First-principles data

Formula  Symmetry  Theory  Result
monoclinic Li2Ba4(O2)5  P21/c  DFT-r2SCAN  volume of the unit cell (32 atoms) 474.9 Å³
LaCa6  R-3  DFT-HSE06  unit cell volume (hexagonal axes, 21 atoms) 908.3 Å³